Simulation summary

r2SCAN run on PbCu4(AsO4)3 (P-1) finished: E_above_hull = 3 meV per atom, E_coh = 4.19 eV/atom, DOS(EF) = 0.13 per eV per atom, bare electronic specific heat coefficient γ = 6.0 mJ/(mol K²), mass per unit volume = 5.85 g cm⁻³, formation energy E_f calculated with spin–orbit coupling (SOC) = -1.120 eV/atom
r2SCAN run on Sr2Ir2GaSi (P4mm) finished: E_above_hull = 8 meV per atom, E_coh = 4.94 eV/atom, DOS(EF) = 0.47 per eV per atom, bare electronic specific heat coefficient γ = 6.66 mJ/(mol K²), mass per unit volume = 7.85 g cm⁻³, formation energy E_f calculated with spin–orbit coupling (SOC) = -0.696 eV/atom
r2SCAN run on L21 TmAu2In (remark: 4f levels left out) finished: E_above_hull = 0.0 meV per atom, DOS(EF) = 0.39 per eV per atom, bare electronic specific heat coefficient γ = 3.64 mJ/(mol K²), mass per unit volume = 13.83 g cm⁻³, formation energy E_f calculated with spin–orbit coupling (SOC) = -0.782 eV/atom
r2SCAN+rVV10 run on BaGaBi (P63mc) finished: E_above_hull = 103 meV per atom, E_coh = 3.30 eV/atom, DOS(EF) = 0.08 per eV per atom, bare electronic specific heat coefficient γ = 0.57 mJ/(mol K²), mass per unit volume = 6.84 g cm⁻³, formation energy E_f calculated with spin–orbit coupling (SOC) = -0.685 eV/atom
r2SCAN run on Ni2InSn (Pmmn) finished: E_above_hull = 107 meV per atom, E_coh = 3.88 eV/atom, DOS(EF) = 0.48 per eV per atom, bare electronic specific heat coefficient γ = 4.48 mJ/(mol K²), mass per unit volume = 8.50 g cm⁻³, formation energy E_f calculated with spin–orbit coupling (SOC) = -0.136 eV/atom
r2SCAN run on CoPt2S4 (Imma) finished: E_above_hull = 98 meV per atom, E_coh = 4.41 eV/atom, DOS(EF) = 0.43 per eV per atom, bare electronic specific heat coefficient γ = 7.07 mJ/(mol K²), mass per unit volume = 8.24 g cm⁻³, formation energy E_f calculated with spin–orbit coupling (SOC) = -0.413 eV/atom
r2SCAN run on Ba2Au12Al7 (P-6) finished: E_above_hull = 83 meV per atom, E_coh = 3.85 eV/atom, DOS(EF) = 0.31 per eV per atom, bare electronic specific heat coefficient γ = 15.3 mJ/(mol K²), mass per unit volume = 11.55 g cm⁻³, formation energy E_f calculated with spin–orbit coupling (SOC) = -0.515 eV/atom
r2SCAN run on Hf3Ni7 (P-1) finished: E_above_hull = 39 meV per atom, E_coh = 5.63 eV/atom, DOS(EF) = 0.60 per eV per atom, bare electronic specific heat coefficient γ = 14.2 mJ/(mol K²), mass per unit volume = 11.82 g cm⁻³, formation energy E_f calculated with spin–orbit coupling (SOC) = -0.469 eV/atom
r2SCAN run on TiVMoAl (F-43m) finished: E_above_hull = 28 meV per atom, E_coh = 4.94 eV/atom, DOS(EF) = 0.37 per eV per atom, bare electronic specific heat coefficient γ = 3.52 mJ/(mol K²), mass per unit volume = 6.09 g cm⁻³
r2SCAN run on BaZrIr (P4/nmm) finished: E_above_hull = 89 meV per atom, E_coh = 5.51 eV/atom, DOS(EF) = 0.97 per eV per atom, bare electronic specific heat coefficient γ = 6.84 mJ/(mol K²), mass per unit volume = 8.20 g cm⁻³, formation energy E_f calculated with spin–orbit coupling (SOC) = -0.553 eV/atom
r2SCAN run on Sc5Ni4Pt (P4/mmm) finished: E_above_hull = 15 meV per atom, E_coh = 5.08 eV/atom, DOS(EF) = 0.63 per eV per atom, bare electronic specific heat coefficient γ = 14.9 mJ/(mol K²), mass per unit volume = 6.78 g cm⁻³, formation energy E_f calculated with spin–orbit coupling (SOC) = -0.627 eV/atom
r2SCAN run on Ni2Rh3 (C2/m) finished: E_above_hull = 33 meV per atom, E_coh = 5.09 eV/atom, DOS(EF) = 1.27 per eV per atom, bare electronic specific heat coefficient γ = 15.00 mJ/(mol K²), mass per unit volume = 11.16 g cm⁻³